Q: What does DFT-r2SCAN give for the potassium manganese oxide K3Mn2O8 (C2/m)?
A: The T_ord (mean field) is 119 K, the Curie-Weiss temperature θCW is 119 K and the spin-wave bandwidth is 207 meV.

Q: What does DFT-r2SCAN give for the barium ruthenium oxide Ba2RuO5 (P4/mmm)?
A: The T_ord (mean field) is 179 K and the spin-wave bandwidth is 55 meV.

Q: What does r²SCAN+U+rVV10 give for RbMnICl2 (P2_1/m)?
A: The T_ord (mean field) is 45 K, the Curie-Weiss temperature θCW is -47 K and the spin-wave bandwidth is 4.8 meV.

Q: What does DFT-r2SCAN give for Nb3CrMn2 (P4/mmm)?
A: The T_ord (mean field) is 429 K and the Curie-Weiss temperature θCW is 395 K.

Q: What does r²SCAN+U give for K3Cu2HP4O14 (P-1)?
A: The T_ord (mean field) is 37 K, the Curie-Weiss temperature θCW is -34 K, the spin-wave bandwidth is 20 meV and the fastest spin-wave speed is 15 km/s.